First-principles data

## monoclinic PbMgZn2Se2Te2 (No. 8)
PET-OMat-S (machine-learned potential) results
volume of the unit cell (16 atoms): 449.7 Å³
volume per atom: 28.11 Å³

## tetragonal W5Ge3 (No. 140)
DFT (PBE) results
unit-cell volume (Z = 4): 493.9 Å³